Computed values

| Compound | Symmetry | Method | Result |
|---|---|---|---|
| ordered Sn0.5Si0.5O2 | #65 | DFT (r2SCAN) | conventional cell volume 118.6 Å³; number of atoms in the cell 12 |
| Pt4GeSi | #12 | PET-OMAD-S (machine-learned potential) | unit cell volume 190.0 Å³; number of formula units Z 2 |